DFT results

Compound; Symmetry; Theory; Result
Ag2CoSn; Fm-3m; SevenNet-0 (machine-learned potential); "unit-cell volume 282.7 Å³; number of formula units Z 4"
Bi3GaS3Te3; Pm, monoclinic; r2SCAN+rVV10; "unit cell volume (10 atoms) 298.0 Å³; volume per atom 29.80 Å³"
Ti3V3Ir2; R32; PBEsol; volume of the unit cell (hexagonal axes, 24 atoms) 339.4 Å³
Rh5In6; Immm; PBEsol; "cell volume V 381.5 Å³; number of atoms in the cell 22"
MgZr4InC2; P-6m2; AM05; "unit cell volume 146.8 Å³; number of formula units Z 1"
CuScS2; Pnma, orthorhombic; r2SCAN+rVV10; "unit cell volume 287.2 Å³; number of atoms in the cell 16"
InSb3Se6; R3m, rhombohedral; r2SCAN+rVV10; unit cell volume (hexagonal axes, Z = 3) 802.8 Å³
SrCuAsF; P4/nmm, tetragonal; PBEsol; "unit cell volume (8 atoms) 141.0 Å³; volume per atom 17.62 Å³"
2H-copper aluminum dioxide; P6_3/mmc, hexagonal; PBE+D3; "unit cell volume 80.47 Å³; number of formula units Z 2"
MoN2H2; P63/mmc; r2SCAN+rVV10; cell volume V (Z = 2) 79.60 Å³
NaHg3O3I; R-3, rhombohedral; r2SCAN+rVV10; "unit cell volume (hexagonal axes, 48 atoms) 1055 Å³; volume per atom 21.97 Å³"
As2TeS2; P2_1/c, monoclinic; r2SCAN+rVV10; "unit cell volume 518.4 Å³; number of formula units Z 4"